DFT results

At the r2SCAN shifted to the HSE06 gap level, Sr3Te4O11 (P-1, #2) shows a RI at 589 nm (44° from the c axis) of 1.93, an index of refraction at 589 nm along a principal axis tilted 38° from b of 2.00 and a refractive index at 589 nm in a direction 49° from the a axis of 2.06.
According to rev-vdW-DF2, the tungsten oxide WO2 (I4_1/amd, #141) has a theoretical band gap of 0.00 eV.
According to hybrid DFT (HSE06), Nb3SI3Br4 (P3m1) has a theoretical band gap of 1.52 eV.
At the vdW-DF3-opt1 level, the copper nickel aluminum phosphide CuNi4AlP (P4/mmm, #123) (on the lattice of PdNi4AlP) shows an electronic density of states near the Fermi level (within about 0.2 eV) of 0.446 states/eV per atom.
At the hybrid DFT (HSE06) level, a cadmium vacancy (V_Cd) in ordered CdTe0.25Se0.25S0.5 (I-42m, #121) (remark: further charges may be stable) shows a (0/2+) level relative to the valence band maximum of 0.53 eV, a (0/2+) level's depth below the conduction band minimum of 1.06 eV, a (2-/0) level relative to the valence band maximum of 0.91 eV and a (2-/0) level's depth below the conduction band minimum of 0.68 eV.
According to BLYP+D3, ordered K1.5Rb1.5H2F (C2, #5) has a cell volume per atom of 23.7 A^3/atom.
At the DFT (r2SCAN) level, the Sr-Mg-Pt compound SrMg5Pt2 (Immm, #71) shows a density of states at the Fermi energy including spin-orbit interaction of 0.53 per eV per atom.
At the DFT (r2SCAN) level, the Sr-Mg-Ni compound SrMg5Ni2 (Immm, #71) shows a σ_abs/V for a small spherical nanoparticle in water at λ = 400–700 nm of 18 μm²/μm³ and a σ_abs/V for a small spherical nanoparticle in water at λ = 700–1350 nm of 5.0 μm²/μm³.
At the DFT (r2SCAN) level, PbAl2O5 (Cmcm) shows an energy above the ground-state hull of 121 meV per atom, a cohesion energy of 5.33 eV atom⁻¹, a density of 6.11 g/cm³ and an E_form (SOC) of -2.279 eV atom⁻¹.
According to r2SCAN+rVV10, Eu(NH3)2Cl2 (C2/m, #12) has a N–H nearest-neighbor distance of 1.02 Å, a H–Cl nearest-neighbor distance of 2.44 Å and a Eu–N nearest-neighbor distance of 2.63 Å.
At the r2SCAN+rVV10 level, melt-quenched amorphous SiCaOxNy (Si:Ca = 79:21, O:N = 64:36) (remark: a learned potential made the glass) shows a harmonic specific heat at 100 K of 0.242 J/g·K, a harmonic specific heat at 150 K of 0.392 J/g·K, a harmonic specific heat at 200 K of 0.519 J/g·K, a harmonic specific heat at 250 K of 0.626 J/g·K, a harmonic specific heat at 300 K of 0.714 J/g·K and a harmonic specific heat at 400 K of 0.845 J/g·K.
According to DFT (r2SCAN), K3Cr(O2)4 (I-42m, #121) has an occupation n_3p per K atom of 6.0, a barycentre of the filled part of the K 3p band referenced to the valence band edge Ev of -12.50 eV, an occupation n_3d per Cr atom of 3.9, a barycentre of the filled part of the Cr 3d band referenced to the valence band edge Ev of -3.18 eV, an occupation n_2p per O atom of 4.4 and a barycentre of the filled part of the O 2p band referenced to the valence band edge Ev of -3.83 eV.